Simulation summary

[r2SCAN] ZnSc2O4 (Fd-3m): total magnetic moment per formula unit = 0.00 μB
[r2SCAN+rVV10] N₄SiSnZn₂ (No. 134): total magnetization per formula unit = 0.00 μB